Computed values

BaCoV2O8 (P-3) by r2SCAN+U => N_v at 300 K 5.3e+20 per cm³, spacing between the uppermost valence band and the next one of like spin 0.00 eV, energy distance to the opposite-spin VBM 0.11 eV
intermetallic BaSr₃In₂ (Pmc2₁) by r2SCAN => mean Bader effective charge Q_B of Ba 1.01 e, mean Bader effective charge Q_B of Sr 1.20 e, mean Bader effective charge Q_B of In -2.31 e
sodium silver hafnium sulfide (NaAg₃HfS₄) (P4̄3m) by r2SCAN => E_form -0.9 eV per atom
intermetallic Hf₆CrAl₂ (P6̄2m) by r2SCAN => Cr-site μ_spin magnitude (incl. SOC) 2.54 μ_B
glassy Si₀.₈₈Al₀.₁₂OxNy (N/(N+O) = 0.66) by r2SCAN+rVV10 (remark: a learned potential made the glass) => k_min(300 K) in the Cahill-Pohl model 1.5 W/m-K, Cahill-Pohl minimum thermal conductivity at high temperature 2.2 W/m-K, P-wave velocity V_P 9.11 km s⁻¹, v_T 5.30 km s⁻¹
Ti₄SnC₂As (P6̄m2) by r2SCAN => mean energy of the filled carbon 2p states measured from the Fermi level -3.50 eV, As 4s electron count per atom (filled states) 1.6, mean energy of the filled arsenic 4s states measured from the Fermi level -11.27 eV, As 4p electron count per atom (filled states) 3.7, mean energy of the filled arsenic 4p states measured from the Fermi level -3.40 eV
MnPt5 (Cmmm) by r2SCAN => ω_p 5.37 eV, root-mean-square Fermi velocity 4.56 ×10⁵ m/s, ρ_0 × λ 9.36 ×10⁻¹⁶ Ω m², lowest free-carrier plasma energy 4.56 eV, maximum plasma energy ħω_p 5.96 eV, ρλ product along the best axis 8.06 ×10⁻¹⁶ Ω m²
Sn₂SeS (011) (Pmc2₁) by r2SCAN => γ_surf 0.2 J m⁻²